MoP(10-10)/SnO2(110) interface, coincidence cell 3 by r2SCAN+rVV10 with HSE06 band edges (remark: this method failed a lab check: a barrier's change between two metals on one substrate) → electron barrier height -0.296 eV, hole barrier height 3.15 eV
triclinic CeN3H9Cl3 [P-1, triclinic] by r2SCAN+rVV10 → hull distance 8 meV/atom, cohesive energy per atom 3.73 eV per atom, theoretical density 2.34 g/cm^3
Be2BAsSe2 [Cmc21] by HSE06 hybrid DFT → calculated energy band gap 2.58 eV
rocksalt uranium(II) oxide by SCAN → m_spin(U) 1.58 Bohr magnetons